r²SCAN predicts that FeNiSb₆ in C2/m, monoclinic has an electrons per atom (filled shells, Fe 3d) of 7.2, a band centre from the Fermi level (filled shells, Fe 3d) of -1.28 eV, an electrons per atom (filled shells, Ni 3d) of 8.9, a band centre from the Fermi level (filled shells, Ni 3d) of -2.51 eV, an electrons per atom (filled shells, Sb 5s) of 1.7 and a band centre from the Fermi level (filled shells, Sb 5s) of -9.29 eV.
r2SCAN+rVV10 predicts that alpha-Bi₂O₂(SeO₃) has an electron mass within layers of 0.76 m_e, an electron density of states mass of 1.0 m_e, an effective density of conduction states at 300 K of 2.7e+19 per cm³, a distance to the next conduction band of 0.26 eV, a hole mass of 2.4 m_e and a hole mass within layers of 2.7 m_e.
HISS predicts that a 2D sheet of CoAlCl₆ in C2, monoclinic (1L) has a surface ionization energy of 9.2 eV.
r²SCAN predicts that the (101̄0) surface of Y₂CS in P6₃/mmc, hexagonal has a surface ionization energy of 4.1 eV.
MPB, on r2SCAN with the gap of HSE06 predicts that LuAP in Pnma, orthorhombic has a shortest wavelength at which a waveguide's dispersion is anomalous of 488 nm.
r2SCAN+U predicts that Ba₂CrNbO₆ in P6₃/mmc, hexagonal has a quadrupole coupling size (Nb) of 11.8 MHz and a highest NQR line (Nb) of 1.96 MHz.
HSE predicts that C11H18Cl3N3O3 in Pc has a calculated band gap of 5.8 eV.
r2SCAN+rVV10 gives 44.4ZrO₂-32.1HfO₂-14.2Nb₂O₅-9.3Al₂O₃ glass (mol%) (remark: a learned potential made the glass) a density of 6.09 g/cm³.
r2SCAN+U+rVV10 gives CrI₂F₂ in Cmmm, orthorhombic a net magnetic moment of 0.0 μB/atom.
r²SCAN gives MgLi₂SiS₄ in I4̄2m, tetragonal a volume of 20 Å³/atom.
r²SCAN predicts that Nb₃Mo₃SnSi in R3, rhombohedral has a states at Fermi level with spin-orbit coupling of 0.38 per eV per atom.
r²SCAN gives Cu4MnTe4 in I-42m a volume of 23 Å³/atom.